DFT results

Crystal; Symmetry; Theory; Remark; Result
La4N2Se3; No. 15; DFT (PBE); -; "unit cell volume 923.8 Å³; number of atoms in the cell 36"
KCoCl3; No. 221; r2SCAN+U; -; cell volume V (Z = 1) 116.9 Å³
Ti3WZn2; No. 123; r2SCAN meta-GGA; -; cell volume (Z = 1) 93.77 Å³
Na2BaNBr; No. 123; PET-OMat-S (machine-learned potential); -; "conventional cell volume (Z = 1) 129.4 Å³; volume per atom 25.89 Å³"
zinc-blende mercury selenide; -; DFT-LDA; -; "cell volume 224.1 Å³; number of formula units Z 4; volume per atom 28.02 Å³"
ordered Mg0.75Hg0.25S0.25Se0.75; No. 38; MACE-MPA-0 (machine-learned potential); -; "unit cell volume (16 atoms) 433.9 Å³; volume per atom 27.12 Å³"
YWB4; No. 191; PET-OMat-S (machine-learned potential); -; "unit cell volume 60.66 Å³; number of atoms in the cell 6; volume per atom 10.11 Å³"
B2 HfRu; Pm-3m; RPBE; -; "cell volume 34.94 Å³; number of formula units Z 1; volume per atom 17.47 Å³"
SrIrGe2; No. 166; BEEF-vdW; -; "volume of the conventional unit cell (hexagonal axes) 262.1 Å³; number of atoms in the cell 12; volume per atom 21.84 Å³"
FeCoNi4; Pm; EAM (force field); -; cell volume (Z = 1) 66.32 Å³
LaZnPO; No. 129; DFT (PBEsol); -; unit cell volume (Z = 2) 139.6 Å³
K3NaRu2O8; No. 15; r2SCAN meta-GGA; -; "unit-cell volume 924.0 Å³; number of formula units Z 4"
HfMo3C2N2; No. 166; HISS; doubtful: it relaxed to a cell whose proportions differ from the given one's by over 8%; "volume of the conventional unit cell (hexagonal axes) 249.6 Å³; number of atoms in the cell 24; volume per atom 10.40 Å³"
C21H14N2O3; No. 2; r2SCAN+rVV10; -; "volume of the unit cell 751.2 Å³; number of atoms in the cell 80"
ilmenite-type cadmium titanate; -; MACE-MPA-0+D3(BJ) (machine-learned potential); -; unit cell volume (hexagonal axes, Z = 6) 359.1 Å³
LuHf2NbO8; No. 82; DFT (PBEsol); -; "unit-cell volume 270.2 Å³; number of atoms in the cell 24; volume per atom 11.26 Å³"
CuFeBr4; No. 20; r2SCAN+U+rVV10; -; "volume of the unit cell (Z = 4) 679.9 Å³; volume per atom 28.33 Å³"
Na2In3Br2Cl3; No. 8; DFT (PBEsol); -; unit-cell volume (20 atoms) 572.4 Å³
CdZn4Te5; No. 160; vdW-DF-cx; -; "volume of the unit cell (hexagonal axes) 884.9 Å³; number of formula units Z 3; volume per atom 29.50 Å³"
Fe4Pt2Pd2GaSi2Ge; I4mm; r2SCAN meta-GGA; -; "unit-cell volume 326.0 Å³; number of formula units Z 2; volume per atom 13.59 Å³"
Cs2Ca2Be3F12; No. 198; r2SCAN meta-GGA; -; "cell volume V 1206 Å³; number of formula units Z 4"
BiPS4 (bismuth thiophosphate); No. 73; r2SCAN-L; -; conventional cell volume (Z = 16) 2366 Å³
Co2Pt3Ni; No. 164; PET-OMat-S (machine-learned potential); -; "unit-cell volume 162.2 Å³; number of atoms in the cell 12"
ThCoSn4; No. 63; DFT (PBEsol); doubtful: it relaxed to a cell whose proportions differ from the given one's by over 8%; unit cell volume (Z = 4) 541.2 Å³